Q: What does r2SCAN+rVV10 give for NaAu(CN3S2)2·3H2O (space group P-1)?
A: The mean atoms-in-molecules (AIM) basin volume for Na is 8.6 Å3, the mean atoms-in-molecules (AIM) basin volume for Au is 25.7 Å3, the mean atoms-in-molecules (AIM) basin volume for C is 8.4 Å3, the mean atoms-in-molecules (AIM) basin volume for O is 20.3 Å3, the mean atoms-in-molecules (AIM) basin volume for N is 13.7 Å3 and the mean atoms-in-molecules (AIM) basin volume for H is 2.3 Å3.

Q: What does r²SCAN give for Mo6NbTi (space group Amm2, No. 38)?
A: The mean atoms-in-molecules (AIM) basin volume for Ti is 10.0 Å3, the mean atoms-in-molecules (AIM) basin volume for Nb is 14.6 Å3 and the mean atoms-in-molecules (AIM) basin volume for Mo is 17.1 Å3.

Q: What does r²SCAN give for Ba3Br2O6Se2 (space group C2/c, No. 15)?
A: The mean atoms-in-molecules (AIM) basin volume for Ba is 25.2 Å3, the mean atoms-in-molecules (AIM) basin volume for Se is 17.5 Å3, the mean atoms-in-molecules (AIM) basin volume for Br is 40.3 Å3 and the mean atoms-in-molecules (AIM) basin volume for O is 16.4 Å3.

Task: estimate the r²SCAN result for MgRh2Zr (space group Fm-3m, No. 225).
Answer: mean atoms-in-molecules (AIM) basin volume for Mg 5.3 Å3, mean atoms-in-molecules (AIM) basin volume for Zr 12.9 Å3 and mean atoms-in-molecules (AIM) basin volume for Rh 23.2 Å3

Q: What does r2SCAN+U give for Al2CuO4 (space group P1, No. 1)?
A: The mean atoms-in-molecules (AIM) basin volume for Cu is 9.6 Å3, the mean atoms-in-molecules (AIM) basin volume for Al is 3.3 Å3 and the mean atoms-in-molecules (AIM) basin volume for O is 12.4 Å3.

Q: What does r²SCAN give for Fe14SiW (space group Cmmm, No. 65)?
A: The mean atoms-in-molecules (AIM) basin volume for W is 14.9 Å3, the mean atoms-in-molecules (AIM) basin volume for Fe is 11.5 Å3 and the mean atoms-in-molecules (AIM) basin volume for Si is 13.8 Å3.

Q: What does r²SCAN give for PTi2 (space group I4/mmm, No. 139)?
A: The mean atoms-in-molecules (AIM) basin volume for Ti is 11.2 Å3 and the mean atoms-in-molecules (AIM) basin volume for P is 21.6 Å3.

Task: estimate the r²SCAN result for LaMgPt2Si2 (space group P-3m1).
Answer: mean atoms-in-molecules (AIM) basin volume for La 21.7 Å3, mean atoms-in-molecules (AIM) basin volume for Mg 5.2 Å3, mean atoms-in-molecules (AIM) basin volume for Pt 26.4 Å3 and mean atoms-in-molecules (AIM) basin volume for Si 16.4 Å3